formula & space group & theory & result \\
\hline
orthorhombic V$_{5}$Fe$_{6}$Ga & Immm & r²SCAN & energy above hull (E$_{hull}$) 94 meV/atom; energy of cohesion 4.59 eV per atom; total density of states (TDOS) at E$_{F}$ 0.98 per eV per atom; γ$_{band}$ 27.7 mJ/(mol K²); mass density 7.22 g/cm3 \\
orthorhombic Ra$_{2}$AgO$_{3}$ & Immm & r²SCAN & energy above hull (E$_{hull}$) 0.0 meV/atom; energy of cohesion 4.29 eV per atom; total density of states (TDOS) at E$_{F}$ 0.10 per eV per atom; γ$_{band}$ 1.44 mJ/(mol K²); mass density 8.58 g/cm3; ΔE$_{f}$ with SOC -1.905 eV per atom \\
rhombohedral YCu$_{4}$ZnGa$_{2}$ & R-3m & r²SCAN & energy above hull (E$_{hull}$) 101 meV/atom; energy of cohesion 3.60 eV per atom; total density of states (TDOS) at E$_{F}$ 0.38 per eV per atom; γ$_{band}$ 7.20 mJ/(mol K²); mass density 7.48 g/cm3 \\
tetragonal Ni$_{6}$SiSe$_{2}$ & I4mm & r²SCAN & energy above hull (E$_{hull}$) 52 meV/atom; energy of cohesion 4.51 eV per atom; total density of states (TDOS) at E$_{F}$ 0.43 per eV per atom; γ$_{band}$ 9.18 mJ/(mol K²); mass density 7.77 g/cm3 \\
rhombohedral K$_{4}$TlCe$_{3}$Se$_{8}$ & R-3m & r2SCAN+rVV10 & energy above hull (E$_{hull}$) 28 meV/atom; energy of cohesion 4.24 eV per atom; total density of states (TDOS) at E$_{F}$ 1.01 per eV per atom; γ$_{band}$ 38.2 mJ/(mol K²); mass density 4.80 g/cm3; ΔE$_{f}$ with SOC -1.689 eV per atom \\
monoclinic Y$_{2}$Rh$_{2}$Zn$_{3}$ & C2/m & r²SCAN & energy above hull (E$_{hull}$) 18 meV/atom; energy of cohesion 4.03 eV per atom; total density of states (TDOS) at E$_{F}$ 0.46 per eV per atom; γ$_{band}$ 7.56 mJ/(mol K²); mass density 7.53 g/cm3 \\
rhombohedral Rb$_{12}$KO$_{7}$ & R-3 & r2SCAN+rVV10 & energy above hull (E$_{hull}$) 119 meV/atom; energy of cohesion 2.56 eV per atom; total density of states (TDOS) at E$_{F}$ 0.50 per eV per atom; γ$_{band}$ 23.4 mJ/(mol K²); mass density 3.30 g/cm3 \\
monoclinic Co$_{3}$Ni$_{4}$Pd & C2/m & r²SCAN & energy above hull (E$_{hull}$) 47 meV/atom; energy of cohesion 4.59 eV per atom; total density of states (TDOS) at E$_{F}$ 0.85 per eV per atom; γ$_{band}$ 16.00 mJ/(mol K²); mass density 9.57 g/cm3 \\
hexagonal Hf$_{6}$Zr$_{2}$Mn & P-62m & r²SCAN & energy above hull (E$_{hull}$) 79 meV/atom; energy of cohesion 5.83 eV per atom; total density of states (TDOS) at E$_{F}$ 0.78 per eV per atom; γ$_{band}$ 16.47 mJ/(mol K²); mass density 11.1 g/cm3; ΔE$_{f}$ with SOC 0.034 eV per atom \\
orthorhombic ZrTa$_{3}$B$_{4}$ & Pmm2 & r²SCAN & energy above hull (E$_{hull}$) 25 meV/atom; energy of cohesion 7.63 eV per atom; total density of states (TDOS) at E$_{F}$ 0.22 per eV per atom; γ$_{band}$ 4.08 mJ/(mol K²); mass density 11.96 g/cm3; ΔE$_{f}$ with SOC -0.840 eV per atom \\
monoclinic Ba$_{6}$As$_{3}$S & P2$_{1}$/c & r2SCAN+rVV10 & energy above hull (E$_{hull}$) 101 meV/atom; energy of cohesion 3.99 eV per atom; total density of states (TDOS) at E$_{F}$ 0.33 per eV per atom; γ$_{band}$ 7.8 mJ/(mol K²); mass density 4.59 g/cm3 \\
monoclinic SrPtAuSb$_{2}$ & P2$_{1}$/m & r²SCAN & energy above hull (E$_{hull}$) 45 meV/atom; energy of cohesion 3.96 eV per atom; total density of states (TDOS) at E$_{F}$ 0.27 per eV per atom; γ$_{band}$ 3.15 mJ/(mol K²); mass density 9.83 g/cm3; ΔE$_{f}$ with SOC -0.754 eV per atom \\
SrLaPt2 & Amm2 & r²SCAN & energy above hull (E$_{hull}$) 34 meV/atom; energy of cohesion 5.35 eV per atom; total density of states (TDOS) at E$_{F}$ 0.54 per eV per atom; γ$_{band}$ 5.08 mJ/(mol K²); mass density 9.97 g/cm3; ΔE$_{f}$ with SOC -1.020 eV per atom \\
Tm3Ni6Al2 & Im-3m & r²SCAN & energy above hull (E$_{hull}$) 0.0 meV/atom; total density of states (TDOS) at E$_{F}$ 0.49 per eV per atom; γ$_{band}$ 12.8 mJ/(mol K²); mass density 8.98 g/cm3 \\
Cr3MoSe8 & Pm & r2SCAN+rVV10 & energy above hull (E$_{hull}$) 129 meV/atom; energy of cohesion 3.82 eV per atom; total density of states (TDOS) at E$_{F}$ 0.10 per eV per atom; γ$_{band}$ 3.0 mJ/(mol K²); mass density 6.04 g/cm3 \\
monoclinic IrPt$_{2}$B$_{2}$ & C2/m & r²SCAN & energy above hull (E$_{hull}$) 75 meV/atom; energy of cohesion 6.37 eV per atom; total density of states (TDOS) at E$_{F}$ 0.28 per eV per atom; γ$_{band}$ 3.35 mJ/(mol K²); mass density 16.47 g/cm3; ΔE$_{f}$ with SOC -0.169 eV per atom \\